Calculated properties

Rb2LiBi (space group Cmcm) by LDA → unit cell volume (Z = 4) 602.1 Å³
Sn3Ge2SiN8 (space group Pm) by PET-OMat-S (machine-learned potential) → unit-cell volume (14 atoms) 202.6 Å³
Cs2AuF (space group Pmmm) by r²SCAN → unit-cell volume (12 atoms) 416.4 Å³
FeN (space group F-43m) by r²SCAN → unit cell volume 87.92 Å³, number of formula units Z 4
Zn2SeTe (space group R3m) by GGA-PBE → cell volume (hexagonal axes) 318.1 Å³, number of atoms in the cell 12
NbOF (space group Pnma) by r²SCAN → unit cell volume (12 atoms) 151.7 Å³
Fe2Mo3O12 (space group Pbcn) by r2SCAN+U → cell volume V (Z = 4) 1127 Å³, volume per atom 16.57 Å³
LiF (space group P63/mmc) by r²SCAN → volume of the conventional unit cell 37.28 Å³, number of formula units Z 2
NbCr2W2 (space group Cm) by GGA-PBEsol → cell volume (Z = 4) 286.4 Å³
Be2CuAlTe4 (space group I-42m) by r²SCAN → cell volume 400.1 Å³, number of formula units Z 2, volume per atom 25.01 Å³
Hf5Ti2N8 (space group C2/m) by r²SCAN → unit cell volume 346.5 Å³, number of atoms in the cell 30, volume per atom 11.55 Å³
IrPt4Ni3 (space group I4/mmm) by BEEF-vdW → volume of the conventional unit cell 224.5 Å³, number of atoms in the cell 16